First-principles data

MgPt6Sn in P4/mmm
functional: r²SCAN
unit cell volume: 125.7 Å³
number of atoms in the cell: 8

KTlAu2I4 in I222
functional: r²SCAN
unit cell volume (Z = 2): 631.2 Å³
volume per atom: 39.45 Å³

Ti3Co2Ga3 in P-62m
functional: LDA
unit cell volume: 108.6 Å³
number of formula units Z: 1

KAlO2 in P63/mmc
functional: r²SCAN
unit cell volume (8 atoms): 89.11 Å³

GaTaF6 in Fm-3m
functional: HSE06
unit cell volume (32 atoms): 767.7 Å³

Zn3WO6 in R3
functional: r2SCAN+rVV10
unit cell volume (hexagonal axes, 30 atoms): 318.3 Å³

GaAl5As4Sb2 in Cm
functional: r²SCAN
unit cell volume (24 atoms): 600.2 Å³

NaNd2OsO6 in P21/c
functional: r²SCAN
unit cell volume: 260.6 Å³
number of formula units Z: 2

SrGeF6 (strontium hexafluorogermanate) in R-3
functional: r²SCAN
unit cell volume (hexagonal axes, Z = 3): 295.0 Å³
volume per atom: 12.29 Å³

ZrP (zirconium monophosphide) in Fm-3m
functional: r²SCAN
unit cell volume: 148.2 Å³
number of formula units Z: 4

TiGe3N4O2 in P1
functional: HSE06
unit cell volume: 146.2 Å³
number of atoms in the cell: 10
volume per atom: 14.62 Å³

ordered WTaS0.5Se3.5 in P3m1
functional: PBE+D3(BJ)
unit cell volume (12 atoms): 243.6 Å³

ZnOs2Co20B6 in Fm-3m
functional: revTPSS
unit cell volume (116 atoms): 1102 Å³
volume per atom: 9.500 Å³

NbBS in R3m
functional: r2SCAN+rVV10
unit cell volume (hexagonal axes): 251.6 Å³
number of formula units Z: 6
volume per atom: 13.98 Å³

Nb2TaHfO8 in C2/m
functional: PET-OMat-S (machine-learned potential)
unit cell volume (Z = 2): 298.8 Å³

PdMoZr2 in P4/mmm
functional: r²SCAN
unit cell volume (4 atoms): 74.11 Å³

Ag2Te3 in R-3m
functional: r²SCAN
unit cell volume (hexagonal axes): 388.2 Å³
number of atoms in the cell: 15
volume per atom: 25.88 Å³

ScB3N4 in P-4m2
functional: PET-OMat-S (machine-learned potential)
unit cell volume: 61.13 Å³
number of formula units Z: 1

Pt9ZrY2 in P4/mmm
functional: r²SCAN
unit cell volume (12 atoms): 202.6 Å³
volume per atom: 16.88 Å³

FeKTe2 in I-4m2
functional: r²SCAN
unit cell volume (Z = 2): 257.2 Å³

RuMo3N4 in P-3m1
functional: HSE06
unit cell volume (Z = 1): 78.05 Å³

RhTa in Pmma
functional: r2SCAN+rVV10
unit cell volume (4 atoms): 62.32 Å³

Ca2SrTeN4 in Pmn2_1
functional: PET-MAD-S 1.6 (machine-learned potential)
unit cell volume: 292.9 Å³
number of formula units Z: 2
volume per atom: 18.31 Å³

Al8Mg in I4/mmm
functional: LDA
unit cell volume (Z = 2): 293.3 Å³
volume per atom: 16.29 Å³